{"compound": "ordered SnS1.5Se0.5", "space_group": "Ima2, #46", "system": "Fe on the Sn site (Fe_Sn) (next to 5 S and 1 Se), substitution level 1/8", "method": "LAK", "remark": "doubtful: it includes the strain energy of another functional's geometry", "substitutional energy [eV]": 1.28}
{"compound": "ordered InTe0.5Se0.5", "system": "two-dimensional crystal, bilayer, parallel stacking, Se over Te", "method": "PBE+D3(BJ)", "binding energy per unit area between the two layers [J/m²]": 0.185}
{"compound": "β-SiC", "system": "under 2 GPa", "method": "revPBE", "calculated lowest direct bandgap [eV]": 4.566, "measured": "SiC (3C, F-43m) at ambient pressure: smallest direct gap = 5.8 eV (X5v-X1c critical point transition, assigned with band calculation, reflectivity)"}
{"compound": "Hf2TaC2N", "space_group": "P-3m1", "method": "SevenNet-l3i5 (machine-learned potential)", "minimum optical phonon frequency ω_min at the Γ point (imaginary modes negative) [cm^-1]": 84.22}
{"compound": "anti-CdCl2-type Cs2O(11-20) slab", "system": "4.1 Å thick layer", "method": "PBEsol", "calculated energy band gap [eV]": 0.91, "measured": "bulk Cs2O (R-3m): band gap = 2.0 eV (approximate)"}
{"compound": "PbSnI4", "space_group": "Pmc21", "method": "r2SCAN, averaged at 300 K", "⟨mh*⟩ [m0]": 1.14}
{"compound": "B2 Cu1 Li1 Se4", "space_group": "I-4, #82", "method": "r2SCAN", "theoretical density [g/cm^3]": 4.92, "E_coh [eV/atom]": 3.91}
{"compound": "Ca1 O3 Zn2", "space_group": "Cmc21, #36", "method": "r2SCAN, averaged at 300 K", "⟨mh*⟩ [m0]": 2.569}
{"compound": "Cu1 K1 O1", "space_group": "I4/mmm, #139", "method": "PBE", "theoretical density [g/cm^3]": 3.20, "E_coh [eV/atom]": 3.49, "measured": "Cu1 K1 O1 (KAgO type, I-4m2): density = 3.32 g/cm³ (X-ray density)"}
{"compound": "LiReIr4Zn2", "space_group": "P-6m2", "method": "PBE", "magnetization M [μ_B/atom]": 0.00}
{"compound": "Li2 Nb1 O6 Ta1", "space_group": "R3, #146", "system": "neutral vacancy on the O sublattice (V_O) (site 2 of 2), 40-atom simulation cell, with respect to the elemental phases", "method": "PBEsol", "remark": "doubtful: it includes the strain energy of another functional's geometry", "E_form [eV]": 6.31}
{"compound": "HfBe4C3", "space_group": "R-3m", "method": "r2SCAN+rVV10", "magnetization M [μ_B/atom]": 0.00}